DFT results

PET-OMAD-S (machine-learned potential) run on Ta₄TiW₅ (space group P4/mmm) finished: lowest optical phonon frequency at Γ (imaginary shown as negative) = 35.74 cm^-1
DFT (PBEsol) run on Lu₂SSi (space group R-3m) finished: lowest optical phonon frequency at Γ (imaginary shown as negative) = 99.66 cm^-1
DFT (PBEsol) run on ZrV3CN3 (space group Amm2) finished: lowest optical phonon frequency at Γ (imaginary shown as negative) = -58.20 cm^-1
DFT (r2SCAN) run on AlV₅ (space group P4/mmm) finished: lowest optical phonon frequency at Γ (imaginary shown as negative) = 112.8 cm^-1
DFT-LDA run on AlO₂V (space group R-3m) finished: lowest optical phonon frequency at Γ (imaginary shown as negative) = 174.7 cm^-1
PET-OMAD-S (machine-learned potential) run on wurtzite CdS (space group P63mc), -0.75% uniaxial strain along [1-100] finished: lowest optical phonon frequency at Γ (imaginary shown as negative) = 41.22 cm^-1
DFT (PBEsol) run on HgZn4SSe4 (space group R3m) finished: lowest optical phonon frequency at Γ (imaginary shown as negative) = 22.01 cm^-1
rVV10 run on PtS₄Se₂Sn₂ (space group P3m1) finished: lowest optical phonon frequency at Γ (imaginary shown as negative) = 24.93 cm^-1
PET-MAD-S 1.6 (machine-learned potential) run on Hf2TiGeC4 (space group P3m1) finished: lowest optical phonon frequency at Γ (imaginary shown as negative) = 60.32 cm^-1, Tr(κ_L)/3 at 300 K = 34.17 W m-1 K-1, κ_lat ⊥ c at 300 K = 45.36 W m-1 K-1, κ_L along the c axis at 300 K = 11.79 W m-1 K-1, directionally averaged lattice thermal conductivity at 300 K without isotope scattering = 37.06 W m-1 K-1
DFT (r2SCAN) run on Br₂Cl₄Cs₂Mo (space group I4/mmm) finished: lowest optical phonon frequency at Γ (imaginary shown as negative) = 37.05 cm^-1
DFT (PBEsol) run on ordered Ge₀.₅Si₀.₅O₂ (space group Cmmm) finished: lowest optical phonon frequency at Γ (imaginary shown as negative) = 181.5 cm^-1, Tr(κ_L)/3 at 300 K = 49.20 W m-1 K-1, directionally averaged lattice thermal conductivity at 300 K without isotope scattering = 51.59 W m-1 K-1
GFN1-xTB (tight binding) run on GeC (space group P42/mnm) finished: lowest optical phonon frequency at Γ (imaginary shown as negative) = 57.06 cm^-1
DFT (r2SCAN) run on zinc-blende CdSe (space group F-43m), +3% uniaxial strain along [110], other dimensions held finished: lowest optical phonon frequency at Γ (imaginary shown as negative) = 152.8 cm^-1
MACE-MPA-0 (machine-learned potential) run on Na₂PSe₄Tl (space group I-42m) finished: lowest optical phonon frequency at Γ (imaginary shown as negative) = 16.24 cm^-1
DFT (r2SCAN) run on FSeZn (space group C2), (001) biaxial strain, ε = +2.4% finished: lowest optical phonon frequency at Γ (imaginary shown as negative) = 63.03 cm^-1
PBEsol+D3(BJ) run on ordered LiGa₀.₅Al₀.₅Se₂ (space group I-42m) finished: lowest optical phonon frequency at Γ (imaginary shown as negative) = 75.61 cm^-1
DFT (r2SCAN) run on HgV₃ (space group Pm-3n) (remark: doubtful) finished: lowest optical phonon frequency at Γ (imaginary shown as negative) = 96.23 cm^-1
MACE-MPA-0 (machine-learned potential) run on Al₂La₆NO (space group Fm-3m) finished: lowest optical phonon frequency at Γ (imaginary shown as negative) = 22.80 cm^-1
DFT (PBEsol) run on PtSb₂ (space group Pnnm) finished: lowest optical phonon frequency at Γ (imaginary shown as negative) = 73.71 cm^-1
DFT (PBEsol) run on CsS₃Si (space group P-1) finished: lowest optical phonon frequency at Γ (imaginary shown as negative) = 51.29 cm^-1, mean clamped-ion dielectric constant = 4.779, direction-averaged n(0) = 2.186
DFT (PBEsol) run on CoCsS₂ (space group Immm), uniaxial strain ∥ [001]: -3.6%, transverse dimensions constant finished: lowest optical phonon frequency at Γ (imaginary shown as negative) = 30.83 cm^-1
SevenNet-0+D3(BJ) (machine-learned potential) run on B₂BaMgO₅ (space group C2), +1% equibiaxial strain in (100), other strain components zero finished: lowest optical phonon frequency at Γ (imaginary shown as negative) = 97.63 cm^-1
hybrid DFT (HSE06) run on L21 AlCu₂Ti finished: lowest optical phonon frequency at Γ (imaginary shown as negative) = 146.3 cm^-1
DFT (r2SCAN) run on Al₂In₂N₇Sc₃ (space group R-3m) finished: lowest optical phonon frequency at Γ (imaginary shown as negative) = 76.07 cm^-1
DFT (PBEsol) run on BrLaO₄Sb₂ (space group P4/mmm) finished: lowest optical phonon frequency at Γ (imaginary shown as negative) = 48.69 cm^-1, mean clamped-ion dielectric constant = 7.033, direction-averaged n(0) = 2.652
PET-OMat-S (machine-learned potential) run on Al₃Ni₂W (space group P4/mmm) finished: lowest optical phonon frequency at Γ (imaginary shown as negative) = 93.55 cm^-1
SevenNet-l3i5 (machine-learned potential) run on C₄HfMoSi₂ (space group P3m1) finished: lowest optical phonon frequency at Γ (imaginary shown as negative) = 56.70 cm^-1
HSE12 run on YHfB4 (space group P6/mmm) finished: lowest optical phonon frequency at Γ (imaginary shown as negative) = 176.2 cm^-1
DFT (PBEsol) run on InCl (space group Cmcm), +1.5% biaxial strain in the (001) plane finished: lowest optical phonon frequency at Γ (imaginary shown as negative) = 24.30 cm^-1
EAM (force field) run on Al₂Co₃Mo₃ (space group R32), P = 12 GPa finished: lowest optical phonon frequency at Γ (imaginary shown as negative) = 74.63 cm^-1
GFN1-xTB (tight binding) run on ordered Si₀.₁Ge₀.₉ (space group I-4m2), [110] axis strained uniaxially by +0.8% finished: lowest optical phonon frequency at Γ (imaginary shown as negative) = 50.11 cm^-1
DFT (PBEsol) run on AuIrO2 (space group P63/mmc) finished: lowest optical phonon frequency at Γ (imaginary shown as negative) = 34.62 cm^-1